First-principles data

| Compound | Space group | Theory | Result |
|---|---|---|---|
| vulcanite CuTe | Pmmn | r2SCAN+D4 | unit cell volume 91.36 Å³; number of atoms in the cell 4; volume per atom 22.84 Å³ |
| monoclinic SnBa2S4 | No. 14 | r2SCAN+rVV10 | cell volume 804.2 Å³; number of atoms in the cell 28 |
| orthorhombic germanium selenide | No. 63 | rVV10 | unit-cell volume 218.7 Å³; number of formula units Z 4 |
| rhombohedral CsAtF6 | No. 148 | r2SCAN+rVV10 | cell volume (hexagonal axes, Z = 3) 436.3 Å³; volume per atom 18.18 Å³ |
| ZrWS3Te | P3m1 | DFT (LDA) | unit cell volume 123.3 Å³; number of formula units Z 1; volume per atom 20.56 Å³ |
| EuAgCuGe2 | F222 | DFT-HSE06 | cell volume V (20 atoms) 396.9 Å³ |
| monoclinic Al2TeS | No. 12 | HSE06+D3(BJ) | unit cell volume 404.2 Å³; number of formula units Z 4 |
| orthorhombic Mn2Sr3O8 | No. 44 | r2SCAN+U | unit cell volume (26 atoms) 369.5 Å³; volume per atom 14.21 Å³ |
| orthorhombic yttrium monosulfide | No. 71 | DFT-PBEsol | volume of the unit cell 81.31 Å³; number of atoms in the cell 4; volume per atom 20.33 Å³ |
| monoclinic WTa2ZrC4 | No. 12 | r2SCAN+D3(BJ)+SOC | unit cell volume (Z = 2) 179.2 Å³ |
| tetragonal Ga3MoZr4 | No. 140 | DFT-HSE06 | unit-cell volume (Z = 4) 598.1 Å³ |
| Ni2In-type strontium hydride | - | DFT-r2SCAN | unit cell volume 83.22 Å³; number of atoms in the cell 6 |
| InGa2Al2Sb5 | Cm | DFT-PBE | conventional cell volume 625.9 Å³; number of atoms in the cell 20 |
| VTeSe | P-1 | r2SCAN+rVV10 | unit cell volume (Z = 4) 282.0 Å³ |
| orthorhombic Zn2AgPd6 | No. 69 | SOGGA | unit cell volume 512.8 Å³; number of formula units Z 4 |
| cubic tantalum | No. 225 | PW91 | volume of the unit cell 75.26 Å³; number of atoms in the cell 4 |